| formula | symmetry | method | remark | result |
|---|---|---|---|---|
| Cu$_{3}$Be$_{2}$B$_{3}$Te$_{8}$ | Pc | r2SCAN+rVV10 | - | unit cell volume 695.0 Å³; number of formula units Z 2; volume per atom 21.72 Å³ |
| tellurium trioxide | R$\bar{3}$c | r2SCAN | - | unit cell volume (hexagonal axes, Z = 6) 275.6 Å³ |
| RbUF$_{4}$ | Pbcm | r2SCAN | - | unit cell volume (24 atoms) 425.0 Å³ |
| SrNi$_{2}$Sb$_{2}$ | P$\bar{3}$m1 | LDA | - | unit cell volume (Z = 1) 110.8 Å³; volume per atom 22.16 Å³ |
| TiCo$_{2}$ | P6$_{3}$/mmc | PBEsol | - | unit cell volume (Z = 4) 141.9 Å³ |
| SrAl2O4 | Pnma | r2SCAN | - | unit cell volume 284.2 Å³; number of formula units Z 4 |
| mercury(II) tungstate | C2/c | PBE | - | unit cell volume 349.4 Å³; number of formula units Z 4 |
| Nb2V3Al | P63/mmc | r2SCAN | - | unit cell volume 182.1 Å³; number of atoms in the cell 12 |
| TaPt$_{4}$ | I4/m | HSE06 | - | unit cell volume 154.7 Å³; number of atoms in the cell 10 |
| TiWAl$_{6}$ | C2/m | r2SCAN | - | unit cell volume (16 atoms) 241.7 Å³ |
| TiV5Al2C4 | P3m1 | r2SCAN+rVV10 | - | unit cell volume (Z = 1) 133.2 Å³; volume per atom 11.10 Å³ |
| B1 sodium iodide | - | LDA | - | unit cell volume (8 atoms) 246.3 Å³; volume per atom 30.79 Å³ |
| Cu2Zn2S3 | P3m1 | r2SCAN | - | unit cell volume 125.4 Å³; number of formula units Z 1 |
| TaNbMo$_{2}$C$_{2}$ | P3m1 | r2SCAN | - | unit cell volume 79.47 Å³; number of atoms in the cell 6 |
| Pt4Al3In3 | Cm | PBEsol | - | unit cell volume 354.9 Å³; number of atoms in the cell 20; volume per atom 17.75 Å³ |
| Heusler ScNi$_{2}$In | - | LAK | - | unit cell volume (16 atoms) 254.6 Å³; volume per atom 15.91 Å³ |
| lithium metaborate | P2$_{1}$ | r2SCAN | - | unit cell volume (Z = 2) 74.88 Å³ |
| LaZrNi$_{4}$Ga$_{2}$ | P$\bar{6}$m2 | r2SCAN | - | unit cell volume (Z = 1) 129.2 Å³ |
| Ca$_{3}$Ga$_{3}$Al | C2/m | r2SCAN | - | unit cell volume 677.6 Å³; number of formula units Z 4; volume per atom 24.20 Å³ |
| CrW | Pm-3m | PBEsol | doubtful | unit cell volume 26.87 Å³; number of atoms in the cell 2 |
| Ta$_{3}$HfC$_{4}$ | I4/mmm | PBEsol | - | unit cell volume 179.3 Å³; number of atoms in the cell 16 |
| silicon-III | - | LDA | - | unit cell volume 286.9 Å³; number of atoms in the cell 16; volume per atom 17.93 Å³ |
| MgHg$_{2}$S$_{3}$ | Cmc2$_{1}$ | optPBE-vdW | - | unit cell volume 620.3 Å³; number of formula units Z 4 |
| InB$_{2}$AsSb$_{2}$ | P3m1 | MACE-MPA-0 (machine-learned potential) | - | unit cell volume 132.2 Å³; number of atoms in the cell 6 |
| cubic perovskite CsCaF3 | Pm-3m | r2SCAN | - | unit cell volume (Z = 1) 92.16 Å³; volume per atom 18.43 Å³ |
| Co$_{3}$TeO$_{8}$ | R$\bar{3}$m | r2SCAN+U | - | unit cell volume (hexagonal axes) 398.2 Å³; number of formula units Z 3; volume per atom 11.06 Å³ |
| HfTa$_{3}$Cr$_{8}$ | P3m1 | r2SCAN | - | unit cell volume (12 atoms) 166.9 Å³; volume per atom 13.91 Å³ |
| PdAuIn | R$\bar{3}$m | PBEsol | - | unit cell volume (hexagonal axes) 341.8 Å³; number of atoms in the cell 18 |
| Ba$_{2}$CdIrO$_{6}$ | Fm$\bar{3}$m | r2SCAN | - | unit cell volume 578.4 Å³; number of atoms in the cell 40 |
| SrGe$_{2}$O$_{5}$ | P$\bar{1}$ | rigid-ion Morse (force field) | doubtful | unit cell volume 199.1 Å³; number of atoms in the cell 16 |
| Yb$_{6}$Ni$_{16}$Si$_{7}$ | Fm$\bar{3}$m | r2SCAN | - | unit cell volume 1565 Å³; number of atoms in the cell 116; volume per atom 13.49 Å³ |
| InGa$_{3}$P$_{3}$As | Cm | r2SCAN | - | unit cell volume (16 atoms) 354.3 Å³; volume per atom 22.15 Å³ |